{"compound": "monoclinic Tl2AgUSe4", "space_group": "P2/m", "method": "r2SCAN+rVV10", "unit-cell volume [Å³]": 215.8, "number of formula units Z": 1}
{"compound": "rhombohedral NaYbTe2", "space_group": "R-3m", "method": "DFT-PBEsol", "cell volume (hexagonal axes) [Å³]": 358.1, "number of atoms in the cell": 12}
{"compound": "rhombohedral NiTa8C4S8", "space_group": "R-3m", "method": "DFT-r2SCAN", "unit cell volume (hexagonal axes, 63 atoms) [Å³]": 964.5}
{"compound": "orthorhombic Y4BSe3", "space_group": "Cmmm", "method": "DFT-r2SCAN", "volume of the conventional unit cell (Z = 2) [Å³]": 369.0}
{"compound": "orthorhombic La2PtPd2", "space_group": "Immm", "method": "DFT-PBEsol", "unit cell volume (10 atoms) [Å³]": 220.9}
{"compound": "monoclinic Nb2WTaC4", "space_group": "Cm", "method": "rev-vdW-DF2", "cell volume V [Å³]": 181.1, "number of atoms in the cell": 16}
{"compound": "Ca2CuO3", "space_group": "Immm", "method": "DFT-r2SCAN", "unit cell volume (12 atoms) [Å³]": 148.7}
{"compound": "TaNbC2", "space_group": "P-6m2", "method": "DFT-PBEsol", "volume of the conventional unit cell [Å³]": 89.91, "number of formula units Z": 2}
{"compound": "tetragonal Fe2Co3Ni3", "space_group": "P4mm", "method": "PET-OMat-S (machine-learned potential)", "volume of the unit cell (Z = 1) [Å³]": 88.01}
{"compound": "Ti2TaNb7Te16", "space_group": "P-6m2", "method": "r2SCAN+rVV10", "conventional cell volume [Å³]": 665.9, "number of atoms in the cell": 26}
{"compound": "Li4TlRuO6", "space_group": "C2", "method": "DFT-r2SCAN", "conventional cell volume [Å³]": 245.8, "number of formula units Z": 2}
{"compound": "orthorhombic ordered Sn0.75Ge0.25Te", "space_group": "Cmmm", "method": "DFT-r2SCAN", "unit-cell volume [Å³]": 493.2, "number of atoms in the cell": 16}
{"compound": "rhombohedral KSbO2", "space_group": "R-3m", "method": "SevenNet-0 (machine-learned potential)", "cell volume (hexagonal axes) [Å³]": 203.6, "number of atoms in the cell": 12}
{"compound": "trigonal Nb2TaC3", "space_group": "P-3m1", "method": "optB86b-vdW", "cell volume V [Å³]": 67.00, "number of atoms in the cell": 6}
{"compound": "triclinic Li7Ag5S6", "space_group": "P1", "method": "r2SCAN+rVV10", "cell volume [Å³]": 310.1, "number of atoms in the cell": 18}
{"compound": "B1 NaCl", "method": "rev-vdW-DF2", "cell volume V (Z = 4) [Å³]": 177.3, "volume per atom [Å³]": 22.17}